PET-OMAD-S (machine-learned potential) predicts that SrCuSi (space group P63/mmc) has a conventional cell volume of 131.8 Å³ and a number of atoms in the cell of 6.

r2SCAN gives LaScO3 (space group R-3c) a conventional cell volume (hexagonal axes) of 400.7 Å³, a number of atoms in the cell of 30 and a volume per atom of 13.36 Å³.

rev-vdW-DF2 predicts that B11 TiAg (space group P4/nmm, No. 129) has a conventional cell volume of 68.04 Å³ and a number of formula units Z of 2.

r²SCAN+U gives CsFe2F6 (space group Imma, No. 74) a conventional cell volume of 579.2 Å³ and a number of formula units Z of 4.

LDA predicts that CaPbY4O8 (space group F-43m) has a conventional cell volume (Z = 4) of 874.0 Å³.

PET-OMAD-S (machine-learned potential) gives MgBi2O6 (space group P-31m, No. 162) a conventional cell volume (9 atoms) of 116.2 Å³.

r²SCAN+rVV10 gives Mg2CdTeSe2 (space group P3m1) a conventional cell volume (Z = 1) of 173.4 Å³.

r2SCAN predicts that Rh3CuZn2 (space group Cmmm, No. 65) has a conventional cell volume of 314.9 Å³ and a number of formula units Z of 4.

PBE+U gives Gd2Zn2SiO7 (space group P-421m) a conventional cell volume (24 atoms) of 319.4 Å³.

PET-OMat-S (machine-learned potential) gives Cs2Cu2SSe (space group Amm2) a conventional cell volume of 431.9 Å³, a number of atoms in the cell of 12 and a volume per atom of 35.99 Å³.

r²SCAN+rVV10 predicts that K2TlPaSe4 (space group P2/m) has a conventional cell volume (Z = 1) of 250.5 Å³ and a volume per atom of 31.31 Å³.

r²SCAN+U predicts that Tl2NiPdCl6 (space group Fm-3m, No. 225) has a conventional cell volume of 943.2 Å³ and a number of formula units Z of 4.

PBEsol gives CrSi (space group P213) a conventional cell volume of 94.03 Å³, a number of formula units Z of 4 and a volume per atom of 11.75 Å³.

r²SCAN+rVV10 predicts that CrSbS3 (space group Pnma, No. 62) has a conventional cell volume of 406.6 Å³ and a number of atoms in the cell of 20.

r²SCANh gives SrLa2Al2O7 (space group I4/mmm) a conventional cell volume of 309.8 Å³ and a number of formula units Z of 2.

MACE-MPA-0 (machine-learned potential) predicts that Zn2STe (space group I-42d, No. 122) has a conventional cell volume of 391.9 Å³ and a number of formula units Z of 4.